PET-OMat-S (machine-learned potential) run on ordered SrLaNa0.5Li0.5SSe2 (Amm2, no. 38) (remark: doubtful: the cell and its end members may not have kept one structure) finished: ΔE_mix vs. Cmcm SrLaNaSSe2 and Cmcm SrLaLiSSe2 = 1.182 meV atom⁻¹